DFT results

1. Lu2H2TeSe in #156: HSE06 theoretical minimum direct band gap 2.24 eV
2. zinc blende aluminum antimonide, +3.6% shear strain between [001] and [110]: mBJ theoretical band gap 1.49 eV; vs observed: unstrained AlSb (F-43m): band gap 1.62 eV (300 K)
3. ScMoC2 in #187: r²SCAN volumetric mass density 6.02 g/cm^3, energy relative to competing phases 70 meV per atom, cohesive energy (E_coh) 6.61 eV per atom, electronic density of states at the Fermi level N(E_F) 0.20 per eV per atom
4. PtCuInSn in P3m1: PBEsol total magnetic moment per atom 0.00 μB/atom
5. Pb3Sb4O13 in R3m: r²SCAN total magnetic moment per atom 0.00 μB/atom
6. zinc blende iron arsenide: r²SCAN volumetric mass density 5.14 g/cm^3, cohesive energy (E_coh) 3.55 eV per atom, electronic density of states at the Fermi level N(E_F) 0.048 per eV per atom; vs observed: FeAs (Pnma): density 7.83 g/cm³ (298 K)
7. Ga9Al7O24 in #146: r²SCAN volumetric mass density 5.47 g/cm^3, energy relative to competing phases 17 meV per atom, cohesive energy (E_coh) 5.58 eV per atom
8. LiBe2(BO3)F2 in #5: r²SCAN volumetric mass density 1.96 g/cm^3, energy relative to competing phases 87 meV per atom, cohesive energy (E_coh) 5.81 eV per atom